DFT results

| Formula | Symmetry | Method | Electron Frohlich coupling | Electron polaron binding [meV] | Electron polaron mass [m_e] | Hole Frohlich coupling | Hole polaron binding [meV] | Hole polaron mass [m_e] |
|---|---|---|---|---|---|---|---|---|
| YAg3S3 | R-3 | r²SCAN | 1.32 | 31 | 0.46 | 1.83 | 44 | 1.0 |
| orthorhombic calcium cadmium arsenide Ca2CdAs2 | Cmc21, #36 | r2SCAN+rVV10 and r2SCAN | 0.449 | 12 | 0.17 | 0.743 | 20 | 0.41 |
| BiSc2TaO8 | Cmmm | r²SCAN | 1.58 | 112 | 0.59 | 3.05 | 225 | 3.6 |
| NbS2Cl2 | C2/m | r2SCAN+rVV10 and r2SCAN | 1.09 | 37 | 2.7 | 1.31 | 45 | 3.2 |